## Cu(PF6)F (space group Imma)
DFT (r2SCAN) results
remark: without LO-TO splitting
highest Γ-point phonon frequency: 945 cm^-1

## Ag$_2$CuTaS$_4$ (space group Pmn2$_1$)
DFT (r2SCAN) results
remark: without LO-TO splitting
highest Γ-point phonon frequency: 427 cm^-1

## Ba$_3$RuO$_6$ (space group C2/m)
DFT (r2SCAN) results
remark: has imaginary modes; without LO-TO splitting
highest Γ-point phonon frequency: 704 cm^-1

## Zr$_2$N$_2$Te (space group P6$_3$/mmc), (0001)-plane biaxial strain: -1%
DFT-PBEsol results
remark: without LO-TO splitting
highest Γ-point phonon frequency: 565 cm^-1

## chalcopyrite ZnSnP$_2$ (space group I$\bar{4}$2d)
DFT (r2SCAN) results
remark: without LO-TO splitting
highest Γ-point phonon frequency: 356 cm^-1

## SrBa$_2$PbTeSe$_3$ (space group Pm)
DFT-PBEsol results
remark: without LO-TO splitting
highest Γ-point phonon frequency: 146 cm^-1

## Ca2WO5 (space group C2)
DFT (r2SCAN) results
remark: without LO-TO splitting
highest Γ-point phonon frequency: 835 cm^-1

## Ge$_3$SeTe$_2$ (space group Immm)
DFT-PBEsol results
remark: without LO-TO splitting
highest Γ-point phonon frequency: 144 cm^-1